r2SCAN run on TiPt₅Cd₂ (P4/mmm) finished: ω_log (r2SCAN) = 10.6 meV, λ⟨ω²⟩ = 35 meV²
r2SCAN run on YC (C2/m) finished: ω_log (r2SCAN) = 20.0 meV, clean-limit London penetration depth (r2SCAN) = 86 nm, r2SCAN superconducting coherence length in the clean limit = 247 nm, superconducting gap variation over the Fermi surface (r2SCAN) = 99 %, λ⟨ω²⟩ (r2SCAN) = 880 meV²